Calculated properties

1. Sr3Fe2PtO9 [P-3m1]: r2SCAN+U sizes of spin moments (with spin-orbit coupling, Fe) 3.70 μB, sizes of spin moments (with spin-orbit coupling, Pt) 0.35 μB, sizes of spin moments (with spin-orbit coupling, O) 0.11 μB, net spin moment (with spin-orbit coupling) 9.60 μB per formula unit
2. potassium gallium neptunium chloride K2GaNpCl6 [R3, #146]: r2SCAN+rVV10 sizes of spin moments (with spin-orbit coupling, Np) 3.54 μB, net spin moment (with spin-orbit coupling) 3.88 μB per formula unit
3. iron tin sulfide Fe3Sn2S2 [R-3m, #166]: DFT-r2SCAN sizes of spin moments (with spin-orbit coupling, Fe) 2.54 μB, net spin moment (with spin-orbit coupling) 7.30 μB per formula unit